Simulation summary

CaIr3Sn7 (R-3c, No. 167) | r2SCAN | DOS at the Fermi level 0.23 per eV per atom
Y7SiSe5 (Cmcm, No. 63) | r2SCAN | DOS at the Fermi level 0.48 per eV per atom
Ca2YGaO (P4/mmm, No. 123) | r2SCAN | DOS at the Fermi level 0.084 per eV per atom
V12Al3Ge (Pmmm, No. 47) | r2SCAN | DOS at the Fermi level 1.06 per eV per atom
Ti2Mo2C3 (C2/m, No. 12) | r2SCAN | DOS at the Fermi level 0.35 per eV per atom
Na2PaIrO6 (C2/m) | r2SCAN | DOS at the Fermi level 0.29 per eV per atom
VNi15Sn4 (P4/mmm) | r2SCAN | DOS at the Fermi level 0.24 per eV per atom
Sc2FeNiGa4 (Amm2, No. 38) | r2SCAN | DOS at the Fermi level 0.46 per eV per atom
Hf3Zr3GaBi2 (P-62m, No. 189) | r2SCAN | DOS at the Fermi level 0.30 per eV per atom
ordered Ba0.2Sr0.8Mg (P4/mmm, No. 123) | r2SCAN | DOS at the Fermi level 0.85 per eV per atom
Sc4Ni2PtCu (R-3m, No. 166) | r2SCAN | DOS at the Fermi level 0.55 per eV per atom
Y3CoB7 (Cmcm) | r2SCAN | DOS at the Fermi level 0.22 per eV per atom
Y6SnSi2 (Immm, No. 71) | r2SCAN | DOS at the Fermi level 0.49 per eV per atom
Y2NiSn4 (Amm2, No. 38) | r2SCAN | DOS at the Fermi level 0.37 per eV per atom
La2CoAgIn (P4/mmm) | r2SCAN | DOS at the Fermi level 0.82 per eV per atom
Pd3PtAl3Ge (R3, No. 146) | r2SCAN | DOS at the Fermi level 0.22 per eV per atom
Rh2AuSi4 (R-3m, No. 166) | r2SCAN | DOS at the Fermi level 0.32 per eV per atom
Fe3Co (P4/mmm, No. 123) | r2SCAN | DOS at the Fermi level 0.31 per eV per atom
IrGaAl (Pnma, No. 62) | r2SCAN | DOS at the Fermi level 0.16 per eV per atom
Ni2PdGe2 (Pm) | r2SCAN | DOS at the Fermi level 0.43 per eV per atom
La5Co5Ga (Cmcm, No. 63) | r2SCAN | DOS at the Fermi level 0.71 per eV per atom
Y2Cu3Au (Fmmm, No. 69) | r2SCAN | DOS at the Fermi level 0.52 per eV per atom
SrNi3Cu9 (C2/m) | r2SCAN | DOS at the Fermi level 0.42 per eV per atom
Y6Ag3Al (P21/m) | r2SCAN | DOS at the Fermi level 0.72 per eV per atom